Computed values

With r2SCAN+U, we obtain for SrFeSi2O6 (space group Ama2) a unit cell volume of 574.4 Å³ and a number of formula units Z of 4. Calculations on Zn2ZrSb (space group I-4m2) with rSCAN yield a unit cell volume (Z = 2) of 148.0 Å³. Calculations on In2BeS4 (space group I-4) with r2SCAN+rVV10 yield a unit cell volume of 306.7 Å³, a number of formula units Z of 2 and a volume per atom of 21.91 Å³. Calculations on Pd4RhLa (space group Cmmm) with DFT (r2SCAN) yield a unit cell volume of 218.0 Å³ and a number of atoms in the cell of 12. Calculations on Cs6RuF12 (space group R-3) with DFT (r2SCAN) yield a unit cell volume (hexagonal axes, Z = 3) of 1624 Å³. Calculations on U2MnCs2Te6 (space group C2/m) with r2SCAN+rVV10 yield a unit cell volume (22 atoms) of 891.4 Å³ and a volume per atom of 40.52 Å³. With PBE+D3(BJ), we obtain for hexagonal CuSe a unit cell volume (12 atoms) of 235.8 Å³. Calculations on BAlSb2 (space group P3m1) with PET-OMAD-S (machine-learned potential) yield a unit cell volume (Z = 1) of 92.35 Å³ and a volume per atom of 23.09 Å³.